Simulation summary

## amorphous Si0.6Y0.29Al0.11O1.8
r2SCAN with HSE06's shift results
remark: a learned potential made the glass
calculated Tauc optical gap: 6.415 eV
refractive index at 633 nm: 1.676

## amorphous Nb0.74Te0.26O2.37
r2SCAN with HSE06's shift results
remark: a learned potential made the glass
calculated Tauc optical gap: 3.837 eV
refractive index at 633 nm: 2.155

## amorphous Ge31Se52Te17
r2SCAN with HSE06's shift results
remark: a learned potential made the glass; this method failed a lab check: Tauc gap, between like materials
calculated Tauc optical gap: 1.199 eV

## amorphous Ta66Ti25La9 oxide
r2SCAN with HSE06's shift results
remark: a learned potential made the glass
calculated Tauc optical gap: 4.388 eV
refractive index at 633 nm: 2.151

## amorphous Ge28Se35Te37
r2SCAN with HSE06's shift results
remark: a learned potential made the glass; this method failed a lab check: Tauc gap, between like materials
calculated Tauc optical gap: 0.876 eV

## amorphous Ge0.5Si0.5O2
r2SCAN with HSE06's shift results
remark: a learned potential made the glass
calculated Tauc optical gap: 5.573 eV
refractive index at 633 nm: 1.536

## amorphous Ta0.58Ti0.3Nb0.12O2.35
r2SCAN with HSE06's shift results
remark: a learned potential made the glass
calculated Tauc optical gap: 4.382 eV
refractive index at 633 nm: 2.200

## amorphous Si0.41Ge0.27B0.16P0.16O2
r2SCAN with HSE06's shift results
remark: a learned potential made the glass
calculated Tauc optical gap: 5.34 eV
refractive index at 633 nm: 1.530

## amorphous Al0.39Si0.35Ba0.26O1.545
r2SCAN with HSE06's shift results
remark: a learned potential made the glass
calculated Tauc optical gap: 6.07 eV
refractive index at 633 nm: 1.615

## amorphous Ta50Bi27Nb23 oxide
r2SCAN with HSE06's shift results
remark: a learned potential made the glass
calculated Tauc optical gap: 4.15 eV
refractive index at 633 nm: 2.196

## amorphous Ge50Si13Te37
r2SCAN with HSE06's shift results
remark: a learned potential made the glass; this method failed a lab check: Tauc gap, between like materials
calculated Tauc optical gap: 0.489 eV

## amorphous Ga9Ge5Sb27Te59
r2SCAN with HSE06's shift results
remark: a learned potential made the glass; this method failed a lab check: Tauc gap, between like materials
calculated Tauc optical gap: 0.744 eV

## amorphous Ge28Se38S34
r2SCAN with HSE06's shift results
remark: a learned potential made the glass; this method failed a lab check: Tauc gap, between like materials
calculated Tauc optical gap: 1.875 eV

## amorphous Ga5Ge17In6Te72
r2SCAN with HSE06's shift results
remark: a learned potential made the glass; this method failed a lab check: Tauc gap, between like materials
calculated Tauc optical gap: 0.639 eV

## amorphous B69Si22Ge9 oxide
r2SCAN with HSE06's shift results
remark: a learned potential made the glass
calculated Tauc optical gap: 6.749 eV
refractive index at 633 nm: 1.473

## amorphous Ta0.64Y0.31Ti0.05O2.165
r2SCAN with HSE06's shift results
remark: a learned potential made the glass
calculated Tauc optical gap: 4.893 eV
refractive index at 633 nm: 2.038

## amorphous Si0.79Sr0.14Ba0.07OxNy (N/(N+O) = 0.15)
r2SCAN with HSE06's shift results
remark: a learned potential made the glass
calculated Tauc optical gap: 5.670 eV
refractive index at 633 nm: 1.623

## amorphous Zr0.54Y0.26Mg0.11Nb0.09O1.805
r2SCAN with HSE06's shift results
remark: a learned potential made the glass
calculated Tauc optical gap: 4.729 eV
refractive index at 633 nm: 2.126

## amorphous Ta54Lu35Al11 oxide
r2SCAN with HSE06's shift results
remark: a learned potential made the glass
calculated Tauc optical gap: 4.889 eV
refractive index at 633 nm: 2.034

## amorphous As8Ge14Si14Te64
r2SCAN with HSE06's shift results
remark: a learned potential made the glass; this method failed a lab check: Tauc gap, between like materials
calculated Tauc optical gap: 0.677 eV

## amorphous Ge19S14Se45Si22
r2SCAN with HSE06's shift results
remark: a learned potential made the glass; this method failed a lab check: Tauc gap, between like materials
calculated Tauc optical gap: 1.991 eV

## amorphous La0.72Al0.28O1.5
r2SCAN with HSE06's shift results
remark: a learned potential made the glass
calculated Tauc optical gap: 5.315 eV
refractive index at 633 nm: 1.982

## amorphous Ge43S36Si21
r2SCAN with HSE06's shift results
remark: a learned potential made the glass; this method failed a lab check: Tauc gap, between like materials
calculated Tauc optical gap: 0.974 eV

## amorphous Ta0.54Al0.29Bi0.09Ti0.08O2.08
r2SCAN with HSE06's shift results
remark: a learned potential made the glass
calculated Tauc optical gap: 4.539 eV
refractive index at 633 nm: 2.011